Calculated properties

Crystal  Space group  System  Functional  Remark  Result
BGaN2  P2_1, no. 4  -  r2SCAN  -  calculated electronic band gap 1.69 eV
B3TaW  Cmcm, no. 63  -  r2SCAN  -  Ta 5d contribution to N(E_F) in states per eV per Ta atom 0.41; W 5d contribution to N(E_F) in states per eV per W atom 0.65; B 2p contribution to N(E_F) in states per eV per B atom 0.073
As2Ca2Zn  Cmc2_1, no. 36  -  r2SCAN  -  electron effective mass 0.35 m0
orthorhombic dicalcium stannide  -  V_Ca, crystallographic site 4c, frac. coords. [0.02, 0.25, 0.18]  HSE06  -  (0/-1) level relative to the valence band maximum 0.00 eV; (0/-1) level's depth below the conduction band minimum 0.39 eV; (-1/-2) level relative to the valence band maximum 0.03 eV; (-1/-2) level's depth below the conduction band minimum 0.36 eV
amorphous Ge32Te53S15  -  -  r²SCAN with HSE06's shift  a learned potential made the glass  refractive index at 1550 nm 4.109
SrMg2H6  P4/mmm  -  PBEsol  -  lowest zone-center optical phonon frequency (negative if imaginary) 164.4 1/cm
Au4Ba2Ga3In  P-4m2, no. 115  -  r2SCAN  -  magnitude of e²qQ/h at the In site 83.4 MHz; highest NQR transition frequency for In 13.9 MHz
MoSi-terminated Mo3Si(001)/Cr(110) interface  -  -  r²SCAN+rVV10  -  work of separation 4.45 J/m2; adhesion work (no more than twice the surface energy of the metal) 4.45 J/m2; contact angle 65 deg; metal–substrate distance 2.06 Å